First-principles data

CrNiPdPt in I-4m2, #119 by r2SCAN → bulk modulus 188 GPa
SrBePH in P3m1, #156 by PBEsol → bulk modulus 70 GPa
Pd6BH3 in P31m by r2SCAN → bulk modulus 161 GPa
Sr3CaZn2 in P4/mmm by r2SCAN → bulk modulus 21 GPa
Au4ZnIn2Sn3 in P3m1, #156 by r2SCAN → bulk modulus 80 GPa
V2O3 in Pna21, #33 by r2SCAN+U → bulk modulus 189 GPa [lab value: V2O3 (α-Al2O3 type (trigonal), R-3c): bulk modulus 165.79 GPa (single crystal, 273 K, isothermal, Hill average, ultrasonic pulse)]
AcNiGe2Si in I4mm, #107 by r2SCAN → bulk modulus 99 GPa
Pt3Sb2 in Ibam, #72 by r2SCAN → bulk modulus 149 GPa
Fe6PtNi in Fm-3m by PBEsol → bulk modulus 154 GPa
Ti5IrZn2 in I4/mmm, #139 by r2SCAN → bulk modulus 144 GPa
PaV3O6 in R3 by r2SCAN → bulk modulus 167 GPa
Y2RhAs in Amm2 by r2SCAN → bulk modulus 99 GPa